Formula	Symmetry	Case	Method	Remark	Result
orthorhombic dinickel silicide (001)/hexagonal silver cobalt oxide (0001) interface	-	-	r2SCAN+rVV10	this method failed a lab check: work of separation	work of separation per unit area 2.62 J/m^2
Sr(BF₄)₂ (strontium tetrafluoroborate)	P3̄m1	holes	r2SCAN with spin–orbit coupling	The holes are so heavy that they may hop rather than move in bands, which the calculation assumes	thermopower at 600 K for a doping level of 1e+18 cm⁻³ 883 uV/K; thermopower at 600 K for a doping level of 1e+19 cm⁻³ 685 uV/K; thermopower at 600 K for a doping level of 1e+20 cm⁻³ 486 uV/K; thermopower at 600 K for a doping level of 1e+21 cm⁻³ 289 uV/K
C-type dysprosium oxide	-	interstitial W	hybrid DFT (HSE06)	further charges may be stable; 4f levels left out	charge-state transition level (5+/4+) referenced to the VBM 1.66 eV; charge-state transition level (5+/4+) under the CBM 3.83 eV; charge-state transition level (4+/3+) referenced to the VBM 1.90 eV; charge-state transition level (4+/3+) under the CBM 3.58 eV; charge-state transition level (3+/2+) referenced to the VBM 3.16 eV
Bi₂CHf₃	Immm	-	r2SCAN+rVV10	-	ratio of absorption cross-section to particle volume for a small sphere suspended in water at wavelengths of 400 to 700 nm 13 μm²/μm³; ratio of absorption cross-section to particle volume for a small sphere suspended in water at wavelengths of 700 to 1350 nm 6.7 μm²/μm³